Q: What does hybrid DFT (HSE06) give for the point defect Se_P in P5Y (space group P21/m, no. 11) (Wyckoff 4f, x = 0.29, y = 0.53, z = 0.4) (remark: further charges may be stable)?
A: The (+1/0) thermodynamic transition level above the valence band edge is 0.67 eV and the (+1/0) thermodynamic transition level below the conduction band edge is 0.04 eV.

Task: estimate the r²SCAN+rVV10 result for GeSiTe3 (space group P-31m, no. 162).
Answer: stiffness matrix element C11 75.3 GPa, stiffness matrix element C12 32.0 GPa, stiffness matrix element C13 13.8 GPa, stiffness matrix element C33 35.2 GPa, stiffness matrix element C44 7.1 GPa and stiffness matrix element C15 4.0 GPa